Simulation summary

DFT-r2SCAN gives SrErCd4 in P6/mmm (wavelength: 633, thickness: 10) a b* value of 3, a C* of 4, a flat-surface solar absorptance of 42 %, a luminous transmittance in daylight (10 nm film) of 36 %, a width of the photon-energy range with indefinite permittivity of 0.00 eV and a polarised reflectance contrast ΔR at 633 nm of 6 points.